crystal & symmetry & method & result \\
\hline
Zn2GeSe4 & I-42m & r2SCAN shifted to the HSE06 gap & theoretical onset above band gap 0.06 eV; onset of direct absorption at 10 per μm 3.04 eV; direct absorption at 589 nm 0.00 per μm; efficiency of an ideal solar cell 0.5 μm thick by direct absorption 10.7 % \\
ordered AgInTe0.5S1.5 & C2 & r2SCAN+rVV10 & electron density of states mass 0.12 m_e; effective density of conduction states at 300 K 1e+18 per cm³; distance to the next conduction band 1.96 eV; hole mass 0.68 m_e; hole density of states mass 0.77 m_e; effective density of valence states at 300 K 1.7e+19 per cm³ \\